Computed values

1. Y2InPb3 in Cmmm: r2SCAN volume 27.5 Å3/atom
2. Ag1 Cu2 Mg3 in P3̄m1: r2SCAN volume 16.2 Å3/atom
3. LaAl8 in I4/mmm: r2SCAN volume 18.9 Å3/atom
4. Mg3Zn2O5 in R-3m: MS0 volume 9.5 Å3/atom
5. Nb1 O8 Ti1 V2 in Pm: PBEsol volume 16.8 Å3/atom
6. Cr1 Ni1 Te3 in R3̄: r2SCAN volume 23.8 Å3/atom
7. Ir1 Rh4 in R3̄m: PET-OMat-S (machine-learned potential) volume 14.1 Å3/atom
8. AgMnTe3 in R-3: r²SCAN+rVV10 volume 26.3 Å3/atom